First-principles data

Calculations on InAl2AsSb2 in Cm with r2SCAN meta-GGA yield a density of 4.675 g/cm³, a mean distance to the nearest neighbour of 2.575 Å, a lattice constant a of 14.38 Å, a lattice constant b of 4.327 Å, a lattice constant c of 6.137 Å and a β of the conventional cell of 115.0 °.

Calculations on AuIn4 in Ccce with r2SCAN meta-GGA yield a density of 8.762 g/cm³, a mean distance to the nearest neighbour of 2.852 Å, a lattice constant a of 6.291 Å, a lattice constant b of 12.34 Å, a lattice constant c of 6.409 Å and a mean distance from In to its 4 nearest neighbours of 2.984 Å.

Calculations on monoclinic LaBiOS2 with r2SCAN+rVV10 yield a density of 6.22 g/cm³, an energy above competing phases of -6 meV/atom and a cohesive energy of 5.14 eV/atom.

With r2SCAN+rVV10, we obtain for HgGaS2Cl in Cmc21 a density of 5.17 g/cm³, an energy above competing phases of 21 meV/atom and a cohesive energy of 2.97 eV/atom.

Calculations on amorphous 89Al2O3-11Nb2O5 (mol%) with r2SCAN+rVV10 (remark: a learned potential made the glass) yield a density of 3.47 g/cm³.

Measurements on YAlO3 (Pnma) find a density of 5.35 g/cm³ (perovskite, from unit-cell volume). With r2SCAN meta-GGA, we obtain for YAlO3 in Pnma a density of 5.35 g/cm³, an energy above competing phases of -1 meV/atom and a cohesive energy of 6.88 eV/atom.

In the lab, Cu2S (chalcocite, P21/c) shows a density of 5.6 g/cm³ (293 K). In the lab, Cu2S (phase not stated) shows a cohesive energy of 3.55 eV per atom (heats of formation). Calculations on Cu2S in Cmcm (no spin) with r2SCAN+rVV10 yield a density of 5.58 g/cm³, a cohesive energy of 3.97 eV/atom and a states at Fermi level of 0.035 per eV per atom.

With r2SCAN+U, we obtain for the lanthanum molybdenum oxide LaMo2O6 in P2_1 a density of 5.64 g/cm³ and an energy above competing phases of 71 meV/atom.

With r2SCAN meta-GGA, we obtain for Zr6TaNb2C2N7 in R-3m a density of 8.17 g/cm³, a cohesive energy of 7.34 eV/atom and a states at Fermi level of 0.207 per eV per atom.

Calculations on the tantalum silicide Ta4Si in C2/m with r2SCAN meta-GGA yield a density of 14.54 g/cm³, an energy above competing phases of 83 meV/atom, a cohesive energy of 7.60 eV/atom and a states at Fermi level of 0.63 per eV per atom.

Calculations on the strontium yttrium silicide Sr3Y2Si3 in Fmm2 with r2SCAN meta-GGA yield a density of 3.74 g/cm³, an energy above competing phases of 113 meV/atom, a cohesive energy of 3.97 eV/atom and a states at Fermi level of 0.09 per eV per atom.

With r2SCAN meta-GGA, we obtain for the lanthanum praseodymium gallium oxide LaPr3Ga4O12 in Pm a density of 7.29 g/cm³ and an energy above competing phases of 0 meV/atom.